Computed values

crystal	space group	functional	result
PbCl2-type ThO₂	-	HSE06	unit cell volume 163.0 Å³; number of atoms in the cell 12
tetragonal FeHfTaO₆	P4₂nm	r2SCAN+U	volume of the conventional unit cell 209.3 Å³; number of formula units Z 2
La2PSe	C2/c	PBEsol	cell volume V (32 atoms) 863.6 Å³; volume per atom 26.99 Å³
Hf2Ni2SiGe3	Amm2	HSE06	conventional cell volume 245.0 Å³; number of atoms in the cell 16
CsTmO2	R-3m	PBEsol+U	volume of the conventional unit cell (hexagonal axes) 211.4 Å³; number of atoms in the cell 12
D022 TaAl₃	I4/mmm	OFR2	volume of the unit cell 124.1 Å³; number of atoms in the cell 8
ScMgRhSn	F-43m	PBEsol	unit cell volume (16 atoms) 278.7 Å³; volume per atom 17.42 Å³
Na2Tl(CO3)(PO4)	P21/m	r2SCAN	volume of the unit cell (24 atoms) 327.8 Å³; volume per atom 13.66 Å³
Ta3NbV6Al2	R3m	r2SCAN	unit cell volume (hexagonal axes) 543.5 Å³; number of formula units Z 3
Cr2B	Fddd	r2SCAN	cell volume 448.8 Å³; number of atoms in the cell 48; volume per atom 9.350 Å³
tetragonal Na₅CuO₂Se	P4/mmm	r2SCAN	volume of the unit cell (Z = 1) 171.4 Å³; volume per atom 19.04 Å³
hexagonal Zr₃Al₃C₅	P6₃/mmc	PET-OMat-S (machine-learned potential)	unit cell volume 270.3 Å³; number of formula units Z 2
rhombohedral Li₄In₂GaBi	R3̄m	AM05	unit cell volume (hexagonal axes, 24 atoms) 459.6 Å³
Tutton salt (NH₄)₂Be₂NiF₈·6H₂O	-	r2SCAN+U+rVV10	unit cell volume (Z = 2) 643.5 Å³; volume per atom 8.250 Å³
tetragonal NbNi₄Pd₂Zn	P4̄m2	PBEsol	unit cell volume 99.92 Å³; number of formula units Z 1; volume per atom 12.49 Å³
LiMnCrO4	Imma	r2SCAN+U	unit cell volume 275.0 Å³; number of atoms in the cell 28
ZnFeIn2Ga2O7N	P3m1	r2SCAN+U	conventional cell volume 163.8 Å³; number of formula units Z 1; volume per atom 11.70 Å³
trigonal YZnAlSi₂	P3m1	r2SCAN	conventional cell volume (Z = 1) 99.10 Å³; volume per atom 19.82 Å³
cubic NdIrTe	F4̄3m	r2SCAN+rVV10	unit cell volume (Z = 4) 293.0 Å³; volume per atom 24.42 Å³
tetragonal InMoIr₂	P4/mmm	HSE06	unit-cell volume 62.11 Å³; number of atoms in the cell 4
tetragonal MoFe₃Al₆Si₂	P4/nmm	r2SCAN	cell volume (Z = 2) 312.5 Å³
monoclinic LaGdY₂Bi₂	C2/m	r2SCAN	conventional cell volume 367.0 Å³; number of atoms in the cell 12; volume per atom 30.58 Å³
hexagonal Al₁₀SiO₁₇	P6₃mc	HSE06	unit cell volume 601.4 Å³; number of formula units Z 2
tetragonal In₂AlP₃	I4̄m2	rSCAN	unit cell volume (12 atoms) 285.1 Å³; volume per atom 23.76 Å³
CoNi3SiGe3	Pm	PBEsol	volume of the unit cell 101.5 Å³; number of atoms in the cell 8
marcasite-type RuP₂	-	r2SCAN	volume of the unit cell (Z = 2) 87.48 Å³
tetragonal CsRbPdH₄	I4̄m2	SevenNet-l3i5 (machine-learned potential)	unit-cell volume (Z = 2) 341.3 Å³
rhombohedral Nb₃W₃Ga₂	R32	r2SCAN	conventional cell volume (hexagonal axes, Z = 3) 389.1 Å³; volume per atom 16.21 Å³
orthorhombic CaCdO₂	Pnma	r2SCAN	unit-cell volume (Z = 4) 218.1 Å³; volume per atom 13.63 Å³
trigonal CSi₂	P3m1	PBEsol	conventional cell volume 75.75 Å³; number of atoms in the cell 6
monoclinic AgSbO₃	C2/m	optB88-vdW	cell volume 289.4 Å³; number of atoms in the cell 20
monoclinic NbReS₂Se₂	Cm	rev-vdW-DF2	unit cell volume 236.9 Å³; number of formula units Z 2; volume per atom 19.74 Å³